Calculated properties

[DFT-r2SCAN] Cs₃GaF₆ in I4/m: net moment per formula unit = 0.00 μB
[DFT-PBEsol] CrNpO₆ in P4₂/m: net moment per formula unit = 1.00 μB
[DFT-r2SCAN] Mg₃TaPt₁₂ in P4/mmm: net moment per formula unit = 0.00 μB
[DFT-HSE06] MnNiV2O7 in C2 (remark: not the ground state; doubtful: it relaxed to a cell whose proportions differ from the given one's by over 8%): net moment per formula unit = 7.00 μB
[DFT-PBEsol] LaMnSi₂ in Cmcm (remark: other calculations of this phase find no net moment): net moment per formula unit = 1.83 μB
[mBEEF] CoPdAu₂In in P3m1 (remark: not the ground state): net moment per formula unit = 2.09 μB
[DFT-r2SCAN] LiSr₃SbO₆ in R3̄c: net moment per formula unit = 0.00 μB
[rMS-RPBEl] YVNi4 in F-43m (remark: not the ground state): net moment per formula unit = 2.45 μB